Simulation summary

- In3BP4 [Amm2]: GFN1-xTB (tight binding) volume 23 Å³/atom
- UHf3N4 [R-3m, No. 166]: r2SCAN meta-GGA volume 12 Å³/atom
- Sr4RhI3 [P2/c, No. 13]: r²SCAN+rVV10 volume 38 Å³/atom
- MgCoTe3 [P21]: r²SCAN+rVV10 volume 26 Å³/atom